Simulation summary

With PBEsol, we obtain for Si4C [Imma] a cell volume of 325.9 Å³ and a number of formula units Z of 4.